{"formula": "Fe2PtNi", "sg": "R-3m", "xc": "DFT (r2SCAN)", "remark": "another spin order may be lower", "total magnetic moment [μB per formula unit]": 7.07}
{"formula": "γ-MnS", "xc": "DFT (r2SCAN)", "remark": "not the ground state", "magnetic moment [μB/formula unit]": 5.00}
{"formula": "Ti3O5", "sg": "P-1", "xc": "r2SCAN+U", "remark": "the magnetic order is undecided", "total magnetic moment [μB/formula unit]": 1.00}
{"formula": "GdVO4", "sg": "I41/amd", "xc": "DFT (r2SCAN)", "remark": "other calculations of this phase find no net moment", "total magnetic moment [μB/formula unit]": 7.00}